[r²SCAN] perovskite GaHoO3, temperature: 600 K: median free path (heat carriers) = 21 nm, median speed (heat carriers) = 2.9 km/s, median lifetime (heat carriers) = 6.0 ps
[HSE06+SOC] AgSO3F (space group P2_1, monoclinic), free holes: Seebeck coefficient at 300 K (doping 1e+18 per cm³) = 709 μV/K, Seebeck coefficient at 300 K (doping 1e+19 per cm³) = 511 μV/K, Seebeck coefficient at 300 K (doping 1e+20 per cm³) = 312 μV/K, Seebeck coefficient at 300 K (doping 1e+21 per cm³) = 115 μV/K